Computed values

Al0.0625Ga0.9375N/Al0.5Ga0.5N on GaN(0001) by HSE06+SOC => CBO (Al0.5Ga0.5N relative to Al0.0625Ga0.9375N) 0.491 eV, calculated energy gap of Al0.0625Ga0.9375N 3.346 eV, calculated energy gap of Al0.5Ga0.5N 4.121 eV